Calculated properties

trigonal Mg$_{3}$SbAs (space group P3m1)
functional: r2SCAN+rVV10
net moment per formula unit: 0.00 μB

triclinic CuCd$_{8}$Sb$_{15}$ (space group P1)
functional: r2SCAN+rVV10
total spin moment: 0.00 μB/formula unit

tetragonal Mn$_{6}$RuPtC$_{2}$ (space group P4/mmm)
functional: revTPSS
remark: doubtful; another spin order may be lower
magnetic moment: 8.41 μB per formula unit

TiGe2F8 (space group C2/c)
functional: r2SCAN+U+rVV10
magnetic moment: 0.00 μB/formula unit

WFeSi (space group Pnma)
functional: r2SCAN
magnetic moment per formula unit: 0.00 μB

monoclinic SrPdPtAs$_{2}$ (space group P2$_{1}$/c)
functional: r2SCAN+rVV10
total magnetic moment: 0.00 μB/formula unit

BaTlSn4 (space group P6/mmm)
functional: r2SCAN
total magnetic moment: 0.00 μB/formula unit

tetragonal GaPO$_{4}$ (space group I$\bar{4}$)
functional: r2SCAN
magnetic moment: 0.00 μB/formula unit

TiNbO4 (space group Imm2)
functional: revPBE
remark: another spin order may be lower
net magnetic moment per formula unit: 0.76 μB

orthorhombic LiMnFeO$_{3}$ (space group C222$_{1}$)
functional: r2SCAN
total magnetic moment per formula unit: 0.00 μB

tetragonal MgBeS$_{2}$ (space group I$\bar{4}$2d)
functional: r2SCAN+rVV10
magnetic moment: 0.00 μB/formula unit

orthorhombic MgMnN$_{2}$ (space group Pnma)
functional: r2SCAN
total spin moment: 0.00 μB/formula unit

Re10OsC3N2 (space group P-6m2)
functional: r2SCAN
total spin moment: 0.00 μB/formula unit

C14 Laves phase KAu$_{2}$
functional: PBE
total magnetic moment per formula unit: 0.00 μB

monoclinic TiGeTe$_{6}$ (space group C2/m)
functional: r2SCAN+rVV10
magnetic moment: 0.00 μB/formula unit

orthorhombic TiTaB (space group Cmcm)
functional: r2SCAN
net moment per formula unit: 0.92 μB

triclinic BaMnSn$_{2}$F$_{8}$ (space group P$\bar{1}$)
functional: r2SCAN+U+rVV10
magnetic moment: 0.00 μB/formula unit

Cs2PbSn (space group C2)
functional: r2SCAN
net magnetic moment per formula unit: 0.00 μB

monoclinic Co$_{3}$Pt$_{7}$ (space group C2/m)
functional: r2SCAN
net magnetic moment per formula unit: 8.75 μB

Mn3GaN (space group Pm-3m)
functional: r2SCAN
magnetic moment: 3.46 μB/formula unit

Cu2MnSnS4 (space group I-4)
functional: PBEsol+SOC
remark: not the ground state
net magnetic moment: 4.95 μB per formula unit

orthorhombic Mg$_{2}$ZnP$_{2}$ (space group Cmc2$_{1}$)
functional: r2SCAN
magnetic moment per formula unit: 0.00 μB

monoclinic CoRuCu$_{10}$ (space group Cm)
functional: HSE12
remark: another spin order may be lower
total magnetic moment: 3.41 μB/formula unit

Gd7LuV8F48 (space group Fm-3m)
functional: r2SCAN+U
remark: the magnetic order is undecided
total magnetic moment: 33.00 μB per formula unit

LiY5Mo2O12 (space group Cm)
functional: r2SCAN+U
net magnetic moment per formula unit: 0.00 μB

orthorhombic Sc$_{3}$Co$_{2}$ZnC$_{3}$ (space group Cccm)
functional: r2SCAN
total magnetic moment: 0.00 μB/formula unit

rhombohedral In$_{6}$MoO$_{12}$ (space group R$\bar{3}$)
functional: r2SCAN
magnetic moment: 0.00 μB per formula unit

tetragonal CuAu$_{2}$TiSe$_{4}$ (space group P$\bar{4}$2m)
functional: r2SCAN+rVV10
total magnetic moment per formula unit: 0.00 μB

monoclinic Ni$_{12}$Au$_{7}$Ga$_{4}$ (space group C2/m)
functional: r2SCAN
remark: the magnetic order is undecided
total magnetic moment: 3.9 μB/formula unit

triclinic Na$_{4}$Mg$_{3}$Sb$_{2}$O$_{10}$ (space group P1)
functional: r2SCAN
magnetic moment per formula unit: 0.00 μB

tetragonal MnRhCuAl$_{2}$ (space group I4mm)
functional: r2SCAN
remark: the magnetic order is undecided
net moment per formula unit: 0.00 μB

AuGaSiO5 (space group Cmcm)
functional: r2SCAN
net moment per formula unit: 0.00 μB